Calculated properties

1. La2AgCuO2Se2 in P-4m2, tetragonal: r²SCAN E(VB) − E(VB−1) 0.00 eV
2. LiLuSe2 in R-3m, rhombohedral: r²SCAN E(VB) − E(VB−1) 0.00 eV